Q: What does r²SCAN give for InAg2Dy (space group Fm-3m)?
A: The phonon energy at which the cumulative resistivity at 77 K reaches 50% of its total is 6.0 meV.